Simulation summary

formula	space group	system	method	remark	result
Ba₂Mg(BO₃)₂	No. 166	substitutional potassium on the barium site (K_{Ba})	r2SCAN with HSE06 band edges	further charges may be stable	emission FWHM at 300 K for electron capture in charge state 0 0.71 eV
lanthanum copper selenide (LaCuSe₂)	No. 14	substitutional magnesium on the lanthanum site (Mg_{La}), in the growth that favours it most	r2SCAN with HSE06 band edges	further charges may be stable	formation energy (charge +1, Fermi level at VBM) 1.44 eV; formation energy (charge -1, Fermi level at VBM) 1.57 eV
calcium copper arsenide (CaCuAs)	No. 194	-	DFT-r2SCAN	-	mh (∥ ab) 0.14 m0; m*h,∥c 0.78 m0
Cu₂GeTe₂S	No. 9	-	DFT-r2SCAN	-	ρ 5.66 g/cm³; formation energy with respect to competing phases 69 meV/atom; cohesive energy of the solid 3.35 eV atom⁻¹; Fermi-level density of states 0.10 per eV per atom
Ti₁₀Sb₆P	No. 162	-	DFT-r2SCAN	-	ωp 1.98 eV; RMS Fermi velocity 2.12 ×10⁵ m/s; electrical resistivity times electron MFP 28.9 ×10⁻¹⁶ Ω m²; smallest intraband plasma frequency 1.96 eV; highest plasma frequency ωp in any direction 2.02 eV; resistivity scaling figure of merit ρλ for the best axis 27.5 ×10⁻¹⁶ Ω m²
ordered Mg₀.₆Cd₀.₄Se	No. 119	-	DFT-HSE06	-	calculated lowest direct bandgap 2.462 eV
Bi2SeSCl2	Pmc21	-	vdW-DF-C09	doubtful: it relaxed to a cell whose proportions differ from the given one's by over 8%	hole eff. mass (directional harmonic avg.) 0.734 m0; BiSCl–BiSeCl mixing energy (Pnma endmembers as reference) 8.581 meV/atom
W-Nb-Ru-Ni compound WNbRuNi	No. 47	-	DFT-HSE06	-	lowest optical phonon frequency at Γ (imaginary shown as negative) 106.7 1/cm
lead zirconium oxide	No. 8	-	DFT-r2SCAN	-	calculated Eg (nonpolar reference) 2.55 eV
CuBr (100)/InGaAs₂ (001) [zincblende (100)] heterointerface, fit 3	-	-	r2SCAN+rVV10 with dielectric-dependent hybrid r2SCAN band edges	not checked against measurements	valence-band offset (CuBr minus InGaAs₂) -0.34 eV; conduction-band offset (CuBr minus InGaAs₂) 1.75 eV
Mo-Mn-Pt compound MoMnPt₁₄	No. 123	-	DFT-r2SCAN	-	net spin moment 0.0 μ_B/atom
Sr-Pd-Pt-Bi compound SrPdPtBi₂	No. 11	-	r2SCAN+rVV10	-	color coordinate L* 72; CIELAB red-green coordinate a* 7; color parameter b* 10; metric chroma C*ab 13
BaSrCuGe2Si	Fmmm	-	DFT-r2SCAN	-	K0 58 GPa
CaLa₅Si₁₂ON₂₁	No. 1	-	r2SCAN+U ΔSCF, scaled to measurement	-	estimated position of the lowest-energy 4f–5d absorption of trivalent cerium 2.84 eV
CdSnAsP	No. 9	-	r2SCAN+rVV10 shifted to the HSE06 gap	-	index of refraction at 589 nm along a principal axis tilted 25° from a 4.03; refractive index along the b axis at 589 nm 4.07; 589 nm refractive index for polarization 10° off the c-axis 4.21
CaF₂ (111) on top of HfSe₂ (0001)	-	-	r2SCAN+rVV10	-	separation work 0.30 J/m^2; shortest film–substrate distance 3.38 Å; interface dipole Δ 0.26 eV
FrRbTeF6	P3	-	DFT-r2SCAN	-	shortest Te–F bond length 1.97 Å; shortest Rb–F bond length 2.87 Å; shortest Fr–F bond length 3.10 Å
(NH₄)₂FeF₅·H₂O	No. 60	-	r2SCAN+U+rVV10	-	Vzz(N) 0.45 ×10²¹ V/m²; EFG asymmetry (N) 1; abs(CQ) for N 0.221 MHz; highest N NQR frequency 0.221 MHz; Vzz(Fe) -2.07 ×10²¹ V/m²; EFG asymmetry (Fe) 0.69
PbSn(PO₄)₂	No. 14	-	DFT-r2SCAN	-	C44 62.9 GPa; C55 42.8 GPa; C66 48.3 GPa; C15 9.0 GPa; C25 12.5 GPa; C35 15.4 GPa
LaHgHfBi3	P21/m	-	optB88-vdW	-	average volume per atom 30 Å^3/atom
magnesium orthovanadate(130) surface	No. 64	terminated by O (out of MgO₂), with MgO (out of MgVO), half a plane of O, V (out of MgVO), O, MgO (out of MgO₂) and O beneath, from the bulk band edges	DFT-r2SCAN	-	surface electron affinity (EA) 5.0 eV
Zr-Ru-Ir-Ga compound ZrRuIrGa	No. 216	-	DFT-r2SCAN	-	average Bader charge of Zr 1.71 e; average Bader charge of Ru -0.72 e; average Bader charge of Ir -1.44 e; average Bader charge of Ga 0.45 e
chromium palladium antimonide (CrPd₅Sb)	No. 123	-	DFT-r2SCAN	-	ΔHf -0.3 eV atom⁻¹
ThCr2Si2-type LaIr₂Si₂	-	-	DFT-r2SCAN	-	average Bader volume of La 19.8 Å³; average Bader volume of Ir 21.4 Å³; average Bader volume of Si 12.8 Å³